First-principles data

Formula, Space group, System, Theory, Result
C14H16N2O3S, Pc, -, DFT (r2SCAN), r2SCAN gap without the coupling 2.53 eV
Mg2NbIr2, Cmmm, -, DFT (r2SCAN), field gradient Vzz (Mg) 1.02 ×10²¹ V/m²; field gradient's asymmetry (Mg) 0.50; quadrupole coupling size (Mg) 4.89 MHz; highest NQR line (Mg) 1.40 MHz; field gradient Vzz (Nb) 0.48 ×10²¹ V/m²
TiAlGe, Cmcm, -, DFT (r2SCAN), mean Bader basin volume (Ti) 11.3 Å³; mean Bader basin volume (Al) 15.5 Å³; mean Bader basin volume (Ge) 20.3 Å³
B2NP, Pmn2_1, -, DFT (r2SCAN), lowest optical phonon at the zone centre (negative if imaginary) 234.5 cm⁻¹; mean lattice thermal conductivity at 300 K 48.24 W/(m K); mean lattice thermal conductivity at 300 K with a single isotope of each element 50.57 W/(m K)
Hg2Ge2As3P, C2, electrons, HSE06 + SOC, Seebeck coefficient at 300 K (doping 1e+18 per cm³) -95 μV/K; Seebeck coefficient at 300 K (doping 1e+19 per cm³) -32 μV/K
zirconium diarsenide, Pnma, -, DFT (r2SCAN), mean Bader charge (Zr) 1.71 e; mean Bader charge (As) -0.86 e
La3Ir2, R-3c, -, DFT (r2SCAN), permittivity at 633 nm (ε1) 7.0; permittivity at 633 nm (ε2) 12
Li2AgAuI4, I-42m, -, hybrid DFT (HSE06), calculated band gap 3.0 eV
Y4AuGaO, P2_1/m, "Ga_Y^× (next to 1 O), cell size N_atoms = 28", DFT (r2SCAN), largest shift of a host atom 0.316 Å
CaHfCl6, P-31c, -, r2SCAN+rVV10, formation energy -2.4 eV per atom
L10 NbIr, -, "vanadium substitutional on niobium, substitution level 1/16", DFT (r2SCAN), lattice constant a 2.856 Å; lattice constant c 3.856 Å; mean distance from the doped site to its 12 nearest neighbours 2.755 Å; change in volume per atom -0.735 %
Sn2AsS, R-3m, -, DFT (r2SCAN), colour CIELAB (L*) 86; colour CIELAB (a*) -2; colour CIELAB (b*) 2; colour CIELAB (C*) 2